First-principles data

We ran vdW-DF-C09 on Nb4W5 (I4/mmm) (+3.6% uniaxial strain along [110], other dimensions held) and found that its near-Fermi-level density of states (DOS, window half-width ≈ 0.2 eV) is 0.602 states/eV per atom. We ran r2SCAN meta-GGA on a (10-10)-oriented Mg3Y3CuGe2 surface (P-62m) (12.4 Å film) and found that its near-Fermi-level density of states (DOS, window half-width ≈ 0.2 eV) is 0.454 states/eV per atom. We ran GGA-PBEsol on Rh2Cu3 (R-3m) and found that its near-Fermi-level density of states (DOS, window half-width ≈ 0.2 eV) is 1.277 states/eV per atom, its degree of spin polarisation around E_F is -29.73 %, its shear modulus (VRH average) is 72.16 GPa, its polycrystalline Young's modulus (Hill) is 191.2 GPa, its C11 is 294.6 GPa and its C12 is 135.6 GPa. We ran r2SCAN meta-GGA on Rh3NiGa2 (P-3m1) and found that its near-Fermi-level density of states (DOS, window half-width ≈ 0.2 eV) is 0.502 states/eV per atom, its degree of spin polarisation around E_F is -62.92 % and its largest local spin magnetic moment μ_spin is 1.019 μB. We ran r2SCAN meta-GGA on a (100) film of ScPd5Ag2 (about 8 Å thick ({110} on the underlying tetragonal axes), with Cu for the outermost Ag) and found that its near-Fermi-level density of states (DOS, window half-width ≈ 0.2 eV) is 0.495 states/eV per atom. We ran TM on Zr2Se (P63/mmc) and found that its near-Fermi-level density of states (DOS, window half-width ≈ 0.2 eV) is 0.531 states/eV per atom. When Ti3HfC4 (Cmmm) (-1% biaxial strain in the (001) plane) is calculated with optB88-vdW, the near-Fermi-level density of states (DOS, window half-width ≈ 0.2 eV) is 0.149 states/eV per atom. When Ti2WGe2 (P4/mbm) is calculated with GGA-PBEsol, the near-Fermi-level density of states (DOS, window half-width ≈ 0.2 eV) is 0.383 states/eV per atom, the shear modulus (VRH average) is 95.97 GPa, the polycrystalline Young's modulus (Hill) is 244.4 GPa, the C11 is 298.6 GPa, the C12 is 191.2 GPa and the C13 is 109.0 GPa.